Q: What does r²SCAN give for orthorhombic Al1 Hf2 Si2 (No. 71)?
A: The unit cell volume is 165.9 Å³, the number of formula units Z is 2 and the volume per atom is 16.59 Å³.

Task: estimate the PBEsol result for monoclinic C2 Hf1 Nb1 Ta1 (No. 5).
Answer: unit cell volume 135.2 Å³ and number of formula units Z 2